We ran DFT (r2SCAN) on Nb4CP2 [P-62m] and found that its interband ε_2 at 0.5 eV is 82, its interband ε_2 at 0.75 eV is 57, its interband ε_2 at 1 eV is 35, its interband ε_2 at 1.25 eV is 29, its interband ε_2 at 1.5 eV is 27 and its interband ε_2 at 2 eV is 25. We ran DFT (r2SCAN) on La2Ir4ZnAs3 [P-4m2] and found that its interband ε_2 at 3 eV is 16 and its interband ε_2 at 5 eV is 9.2. When Mg2RhSi2 [P4/mbm] is calculated with DFT (r2SCAN), the interband ε_2 at 3 eV is 18 and the interband ε_2 at 5 eV is 9.4. We ran DFT (r2SCAN) on YMg3Zn [P21/m] and found that its interband ε_2 at 3 eV is 11 and its interband ε_2 at 5 eV is 3.4. We ran DFT (r2SCAN) on V2Mn2Fe2GeSi [P-4m2] and found that its interband ε_2 at 3 eV is 33 and its interband ε_2 at 5 eV is 11. We ran DFT (r2SCAN) on NdPtSi [I41md] and found that its interband ε_2 at 0.5 eV is 57, its interband ε_2 at 0.75 eV is 51, its interband ε_2 at 1 eV is 38, its interband ε_2 at 1.25 eV is 22, its interband ε_2 at 1.5 eV is 21 and its interband ε_2 at 2 eV is 13. We ran DFT (r2SCAN) on 4H-Ag and found that its interband ε_2 at 3 eV is 0.29 and its interband ε_2 at 5 eV is 4.2. When EuYTl2 [P4/mmm] is calculated with DFT (r2SCAN), the interband ε_2 at 3 eV is 8.7 and the interband ε_2 at 5 eV is 7.3. When ThRe4Si2 [Pnnm] is calculated with DFT (r2SCAN), the interband ε_2 at 0.5 eV is 29, the interband ε_2 at 0.75 eV is 23, the interband ε_2 at 1 eV is 22, the interband ε_2 at 1.25 eV is 23, the interband ε_2 at 1.5 eV is 22 and the interband ε_2 at 2 eV is 20. When Y4Ni3Pt [Pm] is calculated with DFT (r2SCAN), the interband ε_2 at 3 eV is 11 and the interband ε_2 at 5 eV is 6.3. We ran DFT (r2SCAN) on Zn2In3Ga9 [Immm] and found that its interband ε_2 at 3 eV is 8.3 and its interband ε_2 at 5 eV is 1.7. When TiAuZn [P63/mmc] is calculated with DFT (r2SCAN), the interband ε_2 at 3 eV is 9.3 and the interband ε_2 at 5 eV is 9.7. When ScPdB4 [Pbam] is calculated with DFT (r2SCAN), the interband ε_2 at 0.5 eV is 72, the interband ε_2 at 0.75 eV is 36, the interband ε_2 at 1 eV is 27, the interband ε_2 at 1.25 eV is 18, the interband ε_2 at 1.5 eV is 14 and the interband ε_2 at 2 eV is 13. We ran DFT (r2SCAN) on Y3NiSn5 [P-62m] and found that its interband ε_2 at 3 eV is 15 and its interband ε_2 at 5 eV is 6.6. When Sc3Mo [Pnma] is calculated with DFT (r2SCAN), the interband ε_2 at 3 eV is 15 and the interband ε_2 at 5 eV is 5.9. When CoSn2 [Fm-3m] is calculated with DFT (r2SCAN), the interband ε_2 at 0.5 eV is 19, the interband ε_2 at 0.75 eV is 14, the interband ε_2 at 1 eV is 15, the interband ε_2 at 1.25 eV is 14, the interband ε_2 at 1.5 eV is 14 and the interband ε_2 at 2 eV is 26.